DFT results

1. calcium chloride iodide (CaICl) [C2/m, monoclinic]: rev-vdW-DF2 cell volume (Z = 4) 409.3 Å³